Co<sub>4</sub>ZnZr (F-43m); r2SCAN meta-GGA; N(E<sub>F</sub>) 1.15 per eV per atom
CoRhTe<sub>4</sub> (P2/m); r²SCAN+rVV10; N(E<sub>F</sub>) 0.49 per eV per atom
Mo<sub>8</sub>Ta<sub>3</sub>V (Immm); r2SCAN meta-GGA; N(E<sub>F</sub>) 0.42 per eV per atom
ScSn<sub>2</sub>YZn<sub>2</sub> (P6<sub>3</sub>/mmc); r2SCAN meta-GGA; N(E<sub>F</sub>) 0.16 per eV per atom
Pd<sub>2</sub>S<sub>2</sub>Y<sub>7</sub> (Imm2); r2SCAN meta-GGA; N(E<sub>F</sub>) 0.75 per eV per atom
ordered YIn<sub>0.5</sub>Al<sub>0.5</sub> (P4/mmm); r2SCAN meta-GGA; N(E<sub>F</sub>) 0.41 per eV per atom
NiPr<sub>3</sub> (Pnma); r2SCAN meta-GGA; N(E<sub>F</sub>) 0.93 per eV per atom
Hf<sub>2</sub>Na<sub>2</sub>Te<sub>6</sub>U (C2/m); r²SCAN+rVV10; N(E<sub>F</sub>) 0.35 per eV per atom
CoSc<sub>2</sub>Zn<sub>3</sub> (R-3m); r2SCAN meta-GGA; N(E<sub>F</sub>) 0.53 per eV per atom
Ca<sub>3</sub>N<sub>6</sub>NpPu<sub>2</sub> (C2/m); r2SCAN meta-GGA; N(E<sub>F</sub>) 0.10 per eV per atom
SrNi4Zn8 (I4/mmm); r2SCAN meta-GGA; N(E<sub>F</sub>) 0.46 per eV per atom
Mg2NiSn2 (C2/m); r2SCAN meta-GGA; N(E<sub>F</sub>) 0.31 per eV per atom
GeS<sub>5</sub>Sc<sub>7</sub> (Cmcm); r2SCAN meta-GGA; N(E<sub>F</sub>) 0.60 per eV per atom
FeNiRh2 (P4/mmm); r2SCAN meta-GGA; N(E<sub>F</sub>) 0.95 per eV per atom
Ca<sub>2</sub>Rh (I4/mmm); r²SCAN+rVV10; N(E<sub>F</sub>) 0.49 per eV per atom
BiSb<sub>4</sub>Sn<sub>5</sub> (I4/mmm); r²SCAN+rVV10; N(E<sub>F</sub>) 0.38 per eV per atom